Simulation summary

When N1 Nb3 Pt1 (space group Cmcm) is calculated with r²SCAN, the electric field gradient V_zz at N is -0.67 ×10²¹ V/m², the asymmetry parameter η of the N EFG tensor is 0.10, the N quadrupolar coupling constant C_Q (absolute value) is 0.331 MHz and the N NQR frequency ν_NQR (highest line) is 0.257 MHz.
When a GdSi/ZnSe(001) stack is calculated with r2SCAN with HSE06 band edges (remark: this method failed a lab check: a barrier's change between two contacts on one III–V crystal; this method failed a lab check: a barrier's change between two nitrides or other such compounds on Si or Ge; 4f levels left out), the Φ_Bn is 0.566 eV and the Φ_Bp is 1.72 eV.